Compound  Symmetry  Functional  Result
NiCo3S4  P-3m1, trigonal  r²SCAN+rVV10  unit cell volume 670.6 Å³; number of formula units Z 6
InAlGa2As2Sb2  Pm, monoclinic  PBEsol  unit cell volume 215.9 Å³; number of formula units Z 1
La4Mg3Ni2  P2/m  r²SCAN+rVV10  unit cell volume 239.8 Å³; number of formula units Z 1
Y2GaGe2  C2/m  PBEsol  unit cell volume 208.4 Å³; number of atoms in the cell 10
CsNaOsO4  I-4, tetragonal  r2SCAN  unit cell volume (Z = 2) 326.8 Å³
AgRh2O4  P2/m, monoclinic  r2SCAN  unit cell volume (Z = 1) 100.3 Å³
silicon(IV) oxide  C2, monoclinic  r2SCAN  unit cell volume (24 atoms) 408.5 Å³; volume per atom 17.02 Å³
TiNiAl6  C2  EAM (force field)  unit cell volume (48 atoms) 777.6 Å³
HfTiCr4  Pmma, orthorhombic  r2SCAN  unit cell volume 167.3 Å³; number of formula units Z 2
magnesium monoxide  Cmc21, orthorhombic  MS0  unit cell volume (Z = 4) 94.10 Å³
Li5CuO3  Cmme, orthorhombic  r2SCAN  unit cell volume 314.6 Å³; number of formula units Z 4
WMoRe2  Fm-3m  LDA  unit cell volume (16 atoms) 237.3 Å³
TaVN  P-3m1, trigonal  LAK  unit cell volume (Z = 2) 73.71 Å³
HfBe2  P6/mmm, hexagonal  r2SCAN  unit cell volume (3 atoms) 39.18 Å³
dicalcium cuprate  Immm, orthorhombic  WC  unit cell volume (Z = 2) 147.5 Å³
Co3Pt2Si5  P4/mmm, tetragonal  PET-OMat-S (machine-learned potential)  unit cell volume 123.4 Å³; number of atoms in the cell 10